Simulation summary

formula & space group & theory & magnetic moment [μB per atom] \\
\hline
BaRuB & P4/nmm & DFT-LDA & 0.00 \\